Within r2SCAN, a neutral N-site vacancy in LiHf2N3 (space group P-3m1) is found to have a M_tot(with vacancy) − M_tot(pristine) of 0.00 Bohr magnetons.

Within r2SCAN+rVV10, a neutral Se-site vacancy in Ba2HgSe2 (space group P4_2/mcm) is found to have a M_tot(with vacancy) − M_tot(pristine) of 1.19 Bohr magnetons.

Within r2SCAN, a neutral In vacancy in SmAg2In (space group Fm-3m) (remark: 4f moments left out) is found to have a M_tot(with vacancy) − M_tot(pristine) of 0.00 Bohr magnetons.

Within r2SCAN+rVV10, a neutral Zn vacancy in Cd3ZnS4 (space group I-42m) is found to have a M_tot(with vacancy) − M_tot(pristine) of 0.00 Bohr magnetons.